1. monoclinic BaRbBO₃ (C2/m): r2SCAN high-frequency dielectric constant ε∞ (r2SCAN) 3.01
2. monoclinic RuPSe (P2₁/c): r2SCAN high-frequency dielectric constant ε∞ (r2SCAN) 15.78
3. tetragonal barium molybdate: r2SCAN high-frequency dielectric constant ε∞ (r2SCAN) 3.38
4. rhombohedral Ca₃Na₂I₈ (R-3m): r2SCAN high-frequency dielectric constant ε∞ (r2SCAN) 3.19
5. rhombohedral potassium thioantimonite (R3m): r2SCAN high-frequency dielectric constant ε∞ (r2SCAN) 3.70
6. orthorhombic MgH₅B (I2₁2₁2₁): r2SCAN high-frequency dielectric constant ε∞ (r2SCAN) 2.37
7. tetragonal Cd₂SbI (I-42d): r2SCAN high-frequency dielectric constant ε∞ (r2SCAN) 7.42
8. cubic potassium thioantimonate (I-43m): r2SCAN high-frequency dielectric constant ε∞ (r2SCAN) 3.68